Q: What does r2SCAN+rVV10 give for C10H8CaCuO11 [C2/c]?
A: The magnitude of e²qQ/h at the Cu site is 82.2 MHz and the highest Cu NQR frequency is 42.0 MHz.

Q: What does r2SCAN+U give for Mg2VF6 [P42/mnm]?
A: The magnitude of e²qQ/h at the V site is 1.71 MHz and the highest V NQR frequency is 0.332 MHz.

Q: What does DFT-r2SCAN give for ScPd2In4 [P4/mmm]?
A: The magnitude of e²qQ/h at the In site is 220 MHz and the highest In NQR frequency is 36.0 MHz.

Task: estimate the DFT-r2SCAN result for Ti2Nb2GaC3 [P63/mmc].
Answer: magnitude of e²qQ/h at the Nb site 11.9 MHz, highest Nb NQR frequency 1.98 MHz, electric field gradient (EFG) Vzz at gallium nuclei -14.3 ×10²¹ V/m², asymmetry parameter η of the Ga EFG tensor 0.00, magnitude of e²qQ/h at the Ga site 58.9 MHz and highest Ga NQR frequency 29.5 MHz

Task: estimate the DFT-r2SCAN result for TaNi3Pd2 [Cmmm].
Answer: magnitude of e²qQ/h at the Pd site 80.9 MHz and highest Pd NQR frequency 24.2 MHz

Q: What does DFT-r2SCAN give for LaTaN3 [P21/c]?
A: The magnitude of e²qQ/h at the Ta site is 2304 MHz and the highest Ta NQR frequency is 494 MHz.

Q: What does r2SCAN+rVV10 give for CsHg2InI4 [P1]?
A: The magnitude of e²qQ/h at the In site is 14.9 MHz and the highest In NQR frequency is 2.37 MHz.

Q: What does DFT-r2SCAN give for LaSc2Cu2Ga2 [R-3m]?
A: The magnitude of e²qQ/h at the Sc site is 11.0 MHz, the highest Sc NQR frequency is 2.37 MHz, the electric field gradient (EFG) Vzz at copper nuclei is 3.88 ×10²¹ V/m², the asymmetry parameter η of the Cu EFG tensor is 0.00, the magnitude of e²qQ/h at the Cu site is 20.6 MHz and the highest Cu NQR frequency is 10.3 MHz.

Task: estimate the DFT-r2SCAN result for CaIrInSn [C2/m].
Answer: magnitude of e²qQ/h at the In site 195 MHz, highest In NQR frequency 32.5 MHz, electric field gradient (EFG) Vzz at tin nuclei 15.9 ×10²¹ V/m² and asymmetry parameter η of the Sn EFG tensor 0.23

Task: estimate the DFT-r2SCAN result for La2Pt4In3Ge [P-4m2].
Answer: magnitude of e²qQ/h at the Ge site 15.2 MHz and highest Ge NQR frequency 2.53 MHz

Q: What does DFT-r2SCAN give for Y5Ru2Zn [I4/mcm]?
A: The magnitude of e²qQ/h at the Zn site is 0.399 MHz and the highest Zn NQR frequency is 0.120 MHz.

Q: What does DFT-r2SCAN give for Gd2O2Se [P-3m1]?
A: The magnitude of e²qQ/h at the O site is 1.04 MHz, the highest O NQR frequency is 0.313 MHz, the electric field gradient (EFG) Vzz at selenium nuclei is 5.69 ×10²¹ V/m² and the asymmetry parameter η of the Se EFG tensor is 0.01.